Simulation summary

| Formula | Space group | System | Functional | Static permittivity, as AMSET was given it | Polar phonon's effective energy [meV] |
|---|---|---|---|---|---|
| PbSb<sub>2</sub>Te<sub>4</sub> | R-3m | - | phonons at Γ and the response to a field (r2SCAN+rVV10) | 156.1 | 17 |
| wurtzite GaP | - | - | phonons at Γ and the response to a field (r2SCAN+rVV10) | 11.0 | 49 |
| SbAsTe<sub>3</sub> | C2/m | - | phonons at Γ and the response to a field (r2SCAN+rVV10) | 99.6 | 15 |
| MgCd<sub>2</sub>Te<sub>3</sub> | Cc | - | phonons at Γ and the response to a field (r2SCAN+rVV10) | 9.2 | 22 |
| BiSc<sub>3</sub>S<sub>6</sub> | P2<sub>1</sub>/m | - | phonons at Γ and the response to a field (r2SCAN+rVV10) | 40.6 | 30 |
| La<sub>3</sub>Au<sub>3</sub>Bi<sub>4</sub> | I-43d | temperature: 300, bands: hse06, carriers: holes, doping: 19 | phonons at Γ and the response to a field (r2SCAN+rVV10) | 33.8 | 12 |